Compound, Symmetry, Method, Result
orthorhombic HfPt₆Cu₅, Cmmm, DFT-r2SCAN, energy above the convex hull 32 meV/atom; E_coh 5.46 eV atom⁻¹; density of states at the Fermi energy 0.35 per eV per atom; band value of the electronic specific heat coefficient 10.0 mJ/(mol K²); theoretical density 16.31 g/cm3; DFT+SOC formation energy -0.446 eV atom⁻¹
CaCu4Ag, F-43m, DFT-r2SCAN, energy above the convex hull 24 meV/atom; E_coh 3.53 eV atom⁻¹; density of states at the Fermi energy 0.45 per eV per atom; band value of the electronic specific heat coefficient 6.36 mJ/(mol K²); theoretical density 7.44 g/cm3